First-principles data

According to r²SCAN+rVV10, pseudowollastonite-type barium germanate has a volume of the unit cell of 1081 Å³, a number of atoms in the cell of 60 and a volume per atom of 18.02 Å³.
According to DFT (PBE), Rb3AuSn4 [Pmmn, no. 59] has a conventional cell volume (Z = 2) of 655.8 Å³.
At the r2SCAN meta-GGA level, Zr4CoNi [I422, no. 97] shows a volume of the unit cell of 218.9 Å³ and a number of formula units Z of 2.
According to PET-MAD-S 1.6 (machine-learned potential), GeSi5 [P3m1, no. 156] has a cell volume of 123.3 Å³ and a number of atoms in the cell of 6.
According to DFT (PBEsol), VMoN [P4/nmm, no. 129] has a unit-cell volume (6 atoms) of 64.95 Å³.
According to r2SCAN meta-GGA, SrScAgTe3 [P2_1/m, no. 11] has a cell volume (12 atoms) of 360.1 Å³.
At the Stillinger-Weber (force field) level, HgCdSeTe [P-4m2] shows a conventional cell volume of 246.3 Å³, a number of formula units Z of 2 and a volume per atom of 30.79 Å³.
At the DFT (PBE) level, Ge2BiIn3S8 [C222, no. 21] shows a volume of the unit cell (Z = 2) of 641.2 Å³.
At the r2SCAN meta-GGA level, NaGe2N3 [Cc, no. 9] shows a unit cell volume of 287.8 Å³, a number of atoms in the cell of 24 and a volume per atom of 11.99 Å³.
At the DFT (PBE) level, AlB2-type MgB2 [P6/mmm] shows a volume of the unit cell of 28.79 Å³ and a number of atoms in the cell of 3.
According to r2SCAN meta-GGA, α-cristobalite silica has a cell volume of 172.7 Å³, a number of atoms in the cell of 12 and a volume per atom of 14.39 Å³.
According to r²SCAN+rVV10, MgCoGa4 [Pmma, no. 51] has a volume of the unit cell of 187.2 Å³, a number of atoms in the cell of 12 and a volume per atom of 15.60 Å³.